| Formula | Symmetry | Functional | Result |
|---|---|---|---|
| Sr2NF | I41/amd, No. 141 | r2SCAN shifted to the HSE06 gap | n(0) 2.10; high-frequency dielectric constant ε_∞ 4.42; 589 nm refractive index 2.32; Δn(λ → ∞) 0.133; 589 nm birefringence 0.173; photon energy hν at the 1 per micron onset of direct absorption 2.36 eV |
| KLiCeO3 | P21/m, No. 11 | r2SCAN | average electron effective mass 32.00 m_e |
| TiVN2 | P4/mmm, No. 123 | PBEsol+DMFT at 600 K with a fixed double counting, paramagnetic | paramagnetic DMFT band gap 0.0 eV; DMFT quasiparticle mass enhancement m*/m_b 1.86; DMFT Sommerfeld coefficient C_el/T per formula unit 11.6 mJ/(mol K²); largest single-axis instantaneous local moment from dynamical mean-field theory 1.91 μ_B; maximum persistent local moment μ_loc (one Cartesian component, paramagnetic DMFT) 0.81 μ_B |
| Ru12Al2Ga | I4/m, No. 87 | PBEsol | electronic density of states near the Fermi level (within about 0.4 eV) 1.156 states/eV per atom |